Computed values

Na2TlPuBr6 (R3) by r²SCAN+U => hull distance 27 meV per atom, density 4.72 g cm⁻³
Cs2Li2NpSe4 (C2/m) by r²SCAN+rVV10 => hull distance 0.0 meV per atom, cohesion energy 3.88 eV atom⁻¹, density 5.31 g cm⁻³, E_form (SOC) -1.591 eV atom⁻¹
La4O2NTe2F (C222), gap: HSE06, wavelength: 193, period: 100, width: 30, height: 150 by r²SCAN with the gap of HSE06, with independent particles => film n at 193 nm 2.04, 193 nm k value of the film 1.69
RbCrO3Cl (P21/c) by DFT-r2SCAN => E_f -1.89 eV atom⁻¹
ZrO2(001) [P4_2/nmc] grown on Sr2SnS4(100) [Ama2], coincidence cell 2 by r²SCAN+rVV10 => W_sep 0.718 J/m^2, closest atomic contact across the interface 2.40 Å, interfacial dipole shift 1.02 eV
ZnMnAlS4 (Imma) by DFT-r2SCAN => maximum phonon frequency 412 cm⁻¹, DOS-weighted average phonon frequency ω_av 231 cm⁻¹, Debye temperature from the mean phonon frequency 442 K, widest phononic band gap 0 cm⁻¹, vibrational energy at 0 K 42.9 meV per atom, specific heat at constant volume at 298 K 0.565 J/g·K
Pd2Te (I4/mmm) by DFT-r2SCAN => electric field gradient V_zz at Pd -1.18 ×10²¹ V/m², asymmetry parameter of the electric field gradient at Pd 0.00, magnitude of C_Q(Pd) 18.8 MHz, Pd NQR frequency ν_NQR (highest line) 5.63 MHz, electric field gradient V_zz at Te -5.63 ×10²¹ V/m², asymmetry parameter of the electric field gradient at Te 0.00
GdxSc1−xAlO3 (x = 0.75) (Pnma), random solid solution by DFT-HSE06 => calculated band gap 6.42 eV
rock-salt CaO (Fm-3m) by DFT-HSE06 => calculated band gap 5.31 eV; vs measured: band gap = 6.9 eV (direct, from optical data)
Ag2HgGeTe2S2 (C2) by r²SCAN+rVV10 => vibrational free energy at 50 K 23 meV per atom, vibrational free energy at 100 K 14 meV per atom, vibrational free energy at 200 K -16 meV per atom, vibrational free energy at 298 K -56 meV per atom, vibrational free energy at 600 K -225 meV per atom, vibrational free energy at 1000 K -509 meV per atom
Ba2ZrOSe3 (Immm) by r²SCAN+rVV10 => hull distance 98 meV per atom, cohesion energy 5.51 eV atom⁻¹, density 5.52 g cm⁻³
MnUF6·3H2O (C2/c) by r²SCAN+U shifted to the HSE06 gap => zero-frequency electronic refractive index 1.54, electronic dielectric constant 2.36, index of refraction at 589 nm 1.55, birefringence in the long-wavelength limit 0.038, birefringence at a wavelength of 589 nm 0.042, Abbe coefficient 51
La2Ag4ZnIn3 (Amm2) by PET-OMAD-S (machine-learned potential) => V/N 23.0 Å³ per atom
Rb2MnCl6 (Fm-3m) by r²SCAN+U+rVV10 => net spin moment 0.00 μB/atom
CrV2Te4 (Cm) by r²SCAN+DMFT at 600 K with a fixed double counting, paramagnetic => calculated paramagnetic-phase band gap from dynamical mean-field theory 0.0 eV, largest single-axis instantaneous local moment from dynamical mean-field theory 3.55 μB, maximum persistent local moment μ_loc (one Cartesian component, paramagnetic DMFT) 3.33 μB
TiRhBi (F-43m), at 300 kelvin by DFT-r2SCAN => phonon frequency below which 50% of the heat is carried 56 cm⁻¹, phonon frequency below which 90% of the heat is carried 93 cm⁻¹
PbGe5O12 (P-31m) by DFT-r2SCAN => bulk modulus B_0 218 GPa
CoGaCrO4 (P4_122) by r²SCAN+U shifted to the HSE06 gap => zero-frequency electronic refractive index 2.06, electronic dielectric constant 4.23, index of refraction at 589 nm 2.11, birefringence in the long-wavelength limit 0.017, birefringence at a wavelength of 589 nm 0.023, Abbe coefficient 27
PdPt6Cu (Fm-3m) by DFT-r2SCAN => V/N 14.8 Å³ per atom
SnCdTe2 (P3m1), biaxial ε_∥ = +3%, (0001) plane by r²SCAN+rVV10 => lowest zone-center optical phonon frequency (negative if imaginary) 16.00 cm⁻¹
YPdCu4 (P-6m2) by DFT-r2SCAN => G 45.5 GPa, E-modulus 122 GPa, Poisson's ratio ν 0.34, density 8.19 g cm⁻³, bulk modulus 129 GPa, A_U 0.16
K2Np2HfSe6 (C2/m) by r²SCAN+rVV10 shifted to the HSE06 gap => calculated onset–gap separation (E_onset − E_gap) 0.47 eV, direct absorption edge (α = 10 μm⁻¹) 1.78 eV, direct optical absorption coefficient α at λ = 589 nm 22 per μm, ideal solar cell efficiency for a 0.5 μm thick absorber with direct absorption only 19.1 %
Ca5P3H (P6_3/mcm) by DFT-HSE06 => electronic dielectric constant 7.48, refraction index 2.73, optical anisotropy Δn 0.121, sub-bandgap reflectance 0.216, electronic dipole polarizability 31.5 Å³ per formula unit
Zr6Ni16Ge7 (Fm-3m) by DFT-r2SCAN => E_f -0.60 eV atom⁻¹
Dy6CrSi2S14 (P1) by DFT-r2SCAN => electron effective mass for density of states calculations 3.4 m_e, 300 K effective density of conduction-band states N_C 1.6e+20 cm⁻³, energy offset of the next same-spin conduction band 0.01 eV, hole mass 14 m_e, hole density-of-states effective mass 9.3 m_e, 300 K effective density of valence-band states N_V 7.1e+20 cm⁻³
antiperovskite Ca3BiN (Pm-3m), calcium self-interstitial by r²SCAN with HSE06 band edges (remark: further charges may be stable) => charge-state transition level (+2/+1) referenced to the VBM 1.02 eV, charge-state transition level (+2/+1) under the CBM 0.03 eV, charge-state transition level (+1/0) referenced to the VBM 1.04 eV, charge-state transition level (+1/0) under the CBM 0.01 eV
CoFeO3 (R3c) by DFT-PBEsol => lowest zone-center optical phonon frequency (negative if imaginary) 204.8 cm⁻¹
AgAlP2O7 (P2_1/c) by DFT-r2SCAN => Ag 4d orbital occupancy per atom 9.9, occupied Ag 4d band center relative to the valence band maximum -0.86 eV, Al 3p orbital occupancy per atom 0.8, occupied Al 3p band center relative to the valence band maximum -6.33 eV, P 3p orbital occupancy per atom 1.1, occupied P 3p band center relative to the valence band maximum -6.31 eV
Mg2B24C (P-4n2) by r²SCAN + spin-orbit coupling => SOC-induced valence-band spin splitting 0.00 meV, CB spin splitting 0.00 meV
Zr6MoAg (I4/mmm) by DFT-r2SCAN => imaginary part of the dielectric constant due to interband transitions at 0.5 eV 85, imaginary part of the dielectric constant due to interband transitions at 0.75 eV 62, imaginary part of the dielectric constant due to interband transitions at 1 eV 45, imaginary part of the dielectric constant due to interband transitions at 1.25 eV 35, imaginary part of the dielectric constant due to interband transitions at 1.5 eV 33, imaginary part of the dielectric constant due to interband transitions at 2 eV 25
Zn6TeS5 (P31m) by Stillinger-Weber (force field) => V/N 21.3 Å³ per atom
scheelite-type BaWO4 (I4_1/a), chlorine substituting for oxygen by r²SCAN with HSE06 band edges => charge-state transition level (+1/0) referenced to the VBM 4.00 eV, charge-state transition level (+1/0) under the CBM 2.32 eV, charge-state transition level (0/−1) referenced to the VBM 5.33 eV, charge-state transition level (0/−1) under the CBM 0.98 eV